Simulation summary

crystal	symmetry	lab value	functional	result
DyNiB4	I4/mmm	-	r²SCAN	nearest-neighbour B–B distance 1.68 Å; distance between the nearest nickel and boron atoms 2.07 Å; distance between the nearest dysprosium and boron atoms 2.75 Å
GaAlAsP	R3m	-	r²SCAN+SOC	undoped thermopower at 900 K with ∇T along a -198 μV/K; S<sub>c</sub> (undoped, 900 K) -506 μV/K
Ti<sub>2</sub>IrPd<sub>2</sub>PtAl<sub>2</sub>	No. 115	-	r²SCAN	Im ε<sub>inter</sub> at ħω = 0.5 eV 53; Im ε<sub>inter</sub> at ħω = 0.75 eV 44; Im ε<sub>inter</sub> at ħω = 1 eV 32; Im ε<sub>inter</sub> at ħω = 1.25 eV 22; Im ε<sub>inter</sub> at ħω = 1.5 eV 17; Im ε<sub>inter</sub> at ħω = 2 eV 11
ZnInGaO4	R3m	ZnInGaO4 (amorphous): density = 5.9 g/cm³ (film, X-ray reflectivity)	r²SCAN	E<sub>hull</sub> 22 meV per atom; cohesive energy of the solid 4.46 eV atom⁻¹; calculated density 6.40 g/cm3